Computed values

NiCu4 in I4/mmm was studied in DFT (r2SCAN), where its unit-cell volume equals 112.3 Å³ and its number of atoms in the cell equals 10.

Within r2SCAN+rVV10, Y8PTe3Se3 in R-3m is found to have a cell volume (hexagonal axes, Z = 3) of 1227 Å³ and a volume per atom of 27.26 Å³.